Sc3SiTe2 [P-3m1]; r²SCAN; net moment: 0.00 μB per atom
Cu2FeF6 [P1]; r²SCAN+U; net moment: 0.00 μB per atom
CrPd6Zn [P4/mmm], spins parallel; BEEF-vdW; net moment: 0.27 μB per atom
Fe4PdPt5 [P4/mmm]; r²SCAN; net moment: 0.00 μB per atom
CeNi4Zn8 [I4/mmm]; r²SCAN; net moment: 0.00 μB per atom
Zr2GeAs3 [P-4m2]; r²SCAN; net moment: 0.00 μB per atom
TiRuSn [Pnma]; r²SCAN; net moment: 0.14 μB per atom
CsTi2Cl7 [P2/c]; r²SCAN+U+rVV10; net moment: 0.00 μB per atom
MgFePd6 [Fmm2]; vdW-DF2; net moment: 0.54 μB per atom
CrRuP [P-62m]; r²SCAN; net moment: 0.35 μB per atom
Mn2AlGe2 [Cmce]; r²SCAN; net moment: 1.01 μB per atom
SrCr2(SeO3)4 [P2/m]; r²SCAN+U; net moment: 0.00 μB per atom
Fe3PtO [Pm-3m], spins 120° order; LDA; net moment: 0.00 μB per atom
Sc7Ru2Te2 [Imm2]; r²SCAN; net moment: 0.00 μB per atom
TiIr2 [C2/m]; r²SCAN; net moment: 0.00 μB per atom
Ti3S4 [P63/m]; r²SCAN; net moment: 0.00 μB per atom
ScGe3 [Cmcm]; r²SCAN; net moment: 0.00 μB per atom
Bi2CuAlS5 [Cmc21]; r²SCAN+rVV10; net moment: 0.00 μB per atom
YRu3P4 [Pc]; r²SCAN+rVV10; net moment: 0.00 μB per atom
La2Hg3Sn3 [Pmmm]; r²SCAN; net moment: 0.00 μB per atom
V13Fe3 [Amm2]; r²SCAN; net moment: 0.06 μB per atom
In2Ga2TiN5 [R3m]; r²SCAN; net moment: 0.08 μB per atom
WV2IrO8 [Imm2], (010) face, 9.9 Å film; HSE06; net moment: 0.19 μB per atom
La2Zn3 [Cmcm]; r²SCAN; net moment: 0.08 μB per atom